PBEsol+D3 predicts that KLiSnS2 (space group C2/m) has a computed bandgap of 1.4 eV. HSE06 gives monoclinic Al2Ca3As4 (space group No. 15) a computed bandgap of 1.7 eV. HSE06 gives tetragonal Sc2Yb2O (space group No. 123) (at a pressure of 8 GPa) (remark: 4f levels left out) a computed bandgap of 0.0 eV. HSE06 predicts that Sr3MoO6 (space group P1) has a computed bandgap of 3.7 eV.